Computed values

compound, space group, case, functional, remark, result
F1 Hg1 O2 Sb1, P2_1/m, -, rVV10, -, lowest q = 0 optical phonon frequency ν_opt (minus sign if imaginary) 42.42 cm^-1
Cd2 Mg1 Sc1, Fm-3m, -, r2SCAN meta-GGA, -, Mg–Cd nearest-neighbor distance 3.01 Å; Sc–Cd nearest-neighbor distance 3.01 Å
"non-crystalline In2O3-HfO2-Al2O3 (40 mol% HfO2 and 14.4 mol% Al2O3, balance In2O3)", -, -, r2SCAN+rVV10, a learned potential made the glass; this method failed its lab check; its conductivities tend to be low, Allen-Feldman thermal conductivity at 600 K 0.871 W/mK
TlNdBr4, C2/c, -, HSE06 hybrid DFT, 4f levels left out, calculated E_gap 4.46 eV
Cu9 Mg1 Y2, R-3m, -, r2SCAN meta-GGA, -, Y 4d PDOS at EF (states/eV/Y atom) 1.05; Cu 3d PDOS at EF (states/eV/Cu atom) 0.11
"HfO2 with a largely disordered LuTa metal gate, with 2 O/nm² at the interface", -, -, r2SCAN meta-GGA, a learned potential made the glass; this method failed its lab check, effective workfunction Φ_eff 3.559 eV
Ga6 La4 O15, Ima2, -, r2SCAN meta-GGA, -, frequency of the strongest IR mode 460 cm^-1; highest infrared intensity among the vibrational modes 1672 km/mol; sum of IR intensities 17572 km/mol; frequency of the highest polar LO mode 761 cm^-1
Cu1 Pd9 Zr2, P4/mmm, -, r2SCAN meta-GGA, -, absorptive part of the interband relative permittivity at 3 eV 18; absorptive part of the interband relative permittivity at 5 eV 7.5
β-silicon nitride, -, substitutional C on the Si site complexed with substitutional C on the Si site (C_Si–C_Si), HSE06 hybrid DFT, -, net spin moment at charge +1 1 μB; net spin moment at charge 0 0 μB; net spin moment at charge -2 0 μB
alpha-diniobium carbide, Pnma, -, r2SCAN meta-GGA, -, average self-force constant of Nb 271 N/m; average self-force constant of C 256 N/m
Am1 Br6 Fr2 Li1, Fm-3m, -, r2SCAN+rVV10, -, Am local moment 5.83 μB
CaY4Pt5, P4/mmm, -, GGA-PBEsol, -, C33 162.9 GPa; C44 40.04 GPa; ν_VRH 0.318; aggregate compressional wave velocity VP 3.853 km s⁻¹; transverse wave speed cT in a polycrystalline solid 1.989 km s⁻¹; Debye temperature (elastic) 241.8 K